GGA-PBEsol predicts that Y2Ni2Cu (space group Immm) has a conventional cell volume of 172.6 Å³ and a number of atoms in the cell of 10.
r²SCAN predicts that RuCuO3 (space group Pmmm) has a conventional cell volume of 55.68 Å³ and a number of formula units Z of 1.
r²SCAN+rVV10 gives Ag3TeI (space group No. 146) a conventional cell volume (hexagonal axes) of 393.3 Å³, a number of formula units Z of 3 and a volume per atom of 26.22 Å³.
r²SCAN gives Sr4Au4Bi3Sb (space group No. 215) a conventional cell volume (12 atoms) of 358.6 Å³.